Calculated properties

C14H32I4P2Se2 (#2) / r2SCAN+rVV10 / nearest-neighbour bond length d(C–H): 1.09 Å / nearest-neighbour bond length d(C–P): 1.83 Å / nearest-neighbour bond length d(P–Se): 2.17 Å / nearest-neighbour bond length d(Se–I): 2.78 Å / shortest I–I bond length: 2.92 Å
BaSrNiGa (R3m) / r2SCAN+rVV10 / nearest-neighbour bond length d(Ni–Ga): 2.47 Å / nearest-neighbour bond length d(Sr–Ga): 3.20 Å / nearest-neighbour bond length d(Ba–Ni): 3.30 Å
Y4CoAg3 (#123) / r²SCAN / nearest-neighbour bond length d(Y–Co): 2.99 Å / nearest-neighbour bond length d(Y–Ag): 3.12 Å
CaMn4P2 (Cmmm) / r²SCAN / nearest-neighbour bond length d(Mn–P): 2.37 Å / nearest-neighbour bond length d(Ca–P): 3.12 Å
CuBe2F6 (#15) / r2SCAN+U / nearest-neighbour bond length d(Be–F): 1.54 Å / nearest-neighbour bond length d(Cu–F): 1.89 Å
CoAgZn6 (#187) / r²SCAN / shortest Zn–Zn bond length: 2.61 Å / nearest-neighbour bond length d(Co–Zn): 2.62 Å / nearest-neighbour bond length d(Ag–Zn): 2.68 Å
C8H14INO2Si (P21) / r2SCAN+rVV10 / nearest-neighbour bond length d(H–C): 1.09 Å / nearest-neighbour bond length d(C–O): 1.20 Å / nearest-neighbour bond length d(N–C): 1.33 Å / nearest-neighbour bond length d(Si–O): 1.80 Å / nearest-neighbour bond length d(H–I): 2.95 Å
RbCdMnCl5 (#15) / r2SCAN+U+rVV10 / nearest-neighbour bond length d(Mn–Cl): 2.36 Å / nearest-neighbour bond length d(Cd–Cl): 2.51 Å / nearest-neighbour bond length d(Rb–Cl): 3.19 Å
LiAgPd2F6 (#146) / r²SCAN / nearest-neighbour bond length d(Li–F): 2.03 Å / nearest-neighbour bond length d(Pd–F): 2.15 Å / nearest-neighbour bond length d(Ag–F): 2.31 Å
RbDyZnTe3 (#63) / r2SCAN+rVV10 / nearest-neighbour bond length d(Zn–Te): 2.63 Å / nearest-neighbour bond length d(Dy–Te): 3.07 Å / nearest-neighbour bond length d(Rb–Te): 3.65 Å
La2Ru3Ga9 (#63) / r²SCAN / nearest-neighbour bond length d(Ru–Ga): 2.58 Å / shortest Ga–Ga bond length: 2.65 Å / nearest-neighbour bond length d(La–Ga): 3.11 Å
NdSeCl (#62) / r2SCAN+rVV10 / nearest-neighbour bond length d(Nd–Cl): 2.89 Å / nearest-neighbour bond length d(Nd–Se): 2.92 Å
Cs4Y3ScSe8 (#166) / r2SCAN+rVV10 / nearest-neighbour bond length d(Sc–Se): 2.78 Å / nearest-neighbour bond length d(Y–Se): 2.87 Å / nearest-neighbour bond length d(Cs–Se): 3.53 Å
Re4O9Cl8 (#2) / r2SCAN+rVV10 / nearest-neighbour bond length d(Re–O): 1.65 Å / nearest-neighbour bond length d(Re–Cl): 2.20 Å
YPd2Cu (#139) / r²SCAN / nearest-neighbour bond length d(Pd–Cu): 2.85 Å / nearest-neighbour bond length d(Y–Pd): 2.85 Å
AgNiF2 (#166) / r2SCAN+U+rVV10 / nearest-neighbour bond length d(Ni–F): 1.99 Å / shortest Ag–Ag bond length: 2.94 Å
CaIrF6 (#148) / r²SCAN / nearest-neighbour bond length d(Ir–F): 1.94 Å / nearest-neighbour bond length d(Ca–F): 2.26 Å
Pd8AlBi2 (#12) / r²SCAN / nearest-neighbour bond length d(Pd–Al): 2.58 Å / nearest-neighbour bond length d(Pd–Bi): 2.73 Å
Ba6Si2I3Br (#12) / r2SCAN+rVV10 / nearest-neighbour bond length d(Ba–Si): 3.04 Å / nearest-neighbour bond length d(Ba–Br): 3.40 Å / nearest-neighbour bond length d(Ba–I): 3.58 Å
TiGeSi (#63) / r²SCAN / shortest Ge–Ge bond length: 2.54 Å / shortest Si–Si bond length: 2.54 Å / nearest-neighbour bond length d(Ti–Ge): 2.62 Å
SrAg2VS4 (#23) / r²SCAN / nearest-neighbour bond length d(V–S): 2.23 Å / nearest-neighbour bond length d(Ag–S): 2.49 Å / nearest-neighbour bond length d(Sr–S): 3.16 Å
La3Si (Cmcm) / r²SCAN / nearest-neighbour bond length d(La–Si): 3.14 Å
Tl3AmS3 (P21/m) / r2SCAN+rVV10 / nearest-neighbour bond length d(Am–S): 2.77 Å / nearest-neighbour bond length d(Tl–S): 2.91 Å
Pd7CuSb2 (#139) / r²SCAN / nearest-neighbour bond length d(Pd–Sb): 2.63 Å / nearest-neighbour bond length d(Pd–Cu): 2.73 Å / shortest Pd–Pd bond length: 2.73 Å
Ca8Rh2Au3 (#65) / r²SCAN / nearest-neighbour bond length d(Ca–Rh): 2.97 Å / nearest-neighbour bond length d(Ca–Au): 3.09 Å
Ba2SrSb2 (#127) / r2SCAN+rVV10 / nearest-neighbour bond length d(Sr–Sb): 3.43 Å / shortest Ba–Ba bond length: 3.45 Å
RbPuIrO6 (#12) / r²SCAN / nearest-neighbour bond length d(Ir–O): 1.88 Å / nearest-neighbour bond length d(Pu–O): 1.97 Å / nearest-neighbour bond length d(Rb–O): 3.15 Å
CsBeF3 (#62) / r²SCAN / nearest-neighbour bond length d(Be–F): 1.51 Å / nearest-neighbour bond length d(Cs–F): 2.97 Å
TlPuGeS3 (#11) / r2SCAN+rVV10 / nearest-neighbour bond length d(Ge–S): 2.34 Å / nearest-neighbour bond length d(Pu–S): 2.75 Å / nearest-neighbour bond length d(Tl–S): 3.04 Å
C11H8O3 (P-1) / r2SCAN+rVV10 / nearest-neighbour bond length d(C–H): 1.08 Å / nearest-neighbour bond length d(C–O): 1.22 Å / shortest C–C bond length: 1.36 Å
HoFe4Al8 (#139) / r²SCAN / shortest Fe–Fe bond length: 2.50 Å / nearest-neighbour bond length d(Fe–Al): 2.52 Å / nearest-neighbour bond length d(Ho–Al): 2.97 Å
K2PaUTe4 (#10) / r2SCAN+rVV10 / nearest-neighbour bond length d(Pa–Te): 3.14 Å / nearest-neighbour bond length d(U–Te): 3.16 Å / nearest-neighbour bond length d(K–Te): 3.46 Å